First-principles data

## TiCoLa2S5 in Cmc21
PET-OMat, harmonic, on a structure that the potential relaxed and DFT didn't results
ratio of the lowest phonon gap's upper edge to its lower (1 if there is no gap) by a learned potential: 1.07
zero-point energy by a learned potential: 36.2 meV per atom
vibrational entropy at 298 K by a learned potential: 274.5 J/(mol K)

## K4AmNb5O15 in C2/m
r2SCAN results
energy above hull: 0.0 meV/atom
cohesive energy: 6.06 eV/atom
states at Fermi level: 0.18 per eV per atom
unenhanced Sommerfeld coefficient: 10.8 mJ/(mol K²)
density: 5.71 g/cm³
formation energy with spin-orbit coupling: -2.841 eV/atom

## Ta3NpLi4N8 in R-3m
r2SCAN results
energy above hull: 84 meV/atom
cohesive energy: 5.74 eV/atom
states at Fermi level: 0.17 per eV per atom
unenhanced Sommerfeld coefficient: 6.2 mJ/(mol K²)
density: 8.69 g/cm³
formation energy with spin-orbit coupling: -1.201 eV/atom

## Yb2S3 in Ia-3
r²SCAN+rVV10 results
energy above hull: 89 meV/atom
cohesive energy: 4.78 eV/atom
states at Fermi level: 0.36 per eV per atom
unenhanced Sommerfeld coefficient: 4.20 mJ/(mol K²)
density: 6.05 g/cm³
formation energy with spin-orbit coupling: -2.075 eV/atom
measured: Yb2S3 (phase not stated): density = 6.04 g/cm³ (X-ray)

## a-Al25.1Si12.4O62.5
r²SCAN+rVV10 results
remark: a learned potential made the glass
vibrational entropy at 300 K: 1.62 k_B per atom
zero-point energy: 96.1 meV/atom

## Ni2RhSi4 in R-3m
r2SCAN results
energy above hull: 75 meV/atom
cohesive energy: 5.23 eV/atom
states at Fermi level: 0.29 per eV per atom
unenhanced Sommerfeld coefficient: 4.76 mJ/(mol K²)
density: 5.91 g/cm³

## ZnAg2Ba2 in C2/m
r2SCAN results
energy above hull: 18 meV/atom
cohesive energy: 2.51 eV/atom
states at Fermi level: 0.62 per eV per atom
unenhanced Sommerfeld coefficient: 7.25 mJ/(mol K²)
density: 5.77 g/cm³

## SrSc(BO3)2 in R-3
r2SCAN results
energy above hull: 101 meV/atom
cohesive energy: 6.44 eV/atom
states at Fermi level: 0.57 per eV per atom
unenhanced Sommerfeld coefficient: 13.5 mJ/(mol K²)
density: 3.40 g/cm³

## Pt2Ca3 in R-3
r2SCAN results
energy above hull: 0.0 meV/atom
cohesive energy: 4.43 eV/atom
states at Fermi level: 0.38 per eV per atom
unenhanced Sommerfeld coefficient: 4.45 mJ/(mol K²)
density: 6.78 g/cm³
formation energy with spin-orbit coupling: -0.861 eV/atom

## TcV5Si2 in P-4m2
r2SCAN results
energy above hull: 0.0 meV/atom
cohesive energy: 5.49 eV/atom
states at Fermi level: 0.45 per eV per atom
unenhanced Sommerfeld coefficient: 8.56 mJ/(mol K²)
density: 6.63 g/cm³

## CrO2 in Pbcn
r²SCAN+U, harmonic results
ratio of the lowest phonon gap's upper edge to its lower (1 if there is no gap) by r2SCAN+U: 1.02
zero-point energy by r2SCAN+U: 75.9 meV per atom
vibrational entropy at 298 K by r2SCAN+U: 41.7 J/(mol K)
measured: CrO2 (P42/mnm): standard entropy = 51 J/(mol K) (298 K)

## Pt2Ni5Sb in Fmmm
r2SCAN results
energy above hull: 79 meV/atom
cohesive energy: 4.73 eV/atom
states at Fermi level: 1.16 per eV per atom
unenhanced Sommerfeld coefficient: 21.84 mJ/(mol K²)
density: 12.95 g/cm³
formation energy with spin-orbit coupling: -0.081 eV/atom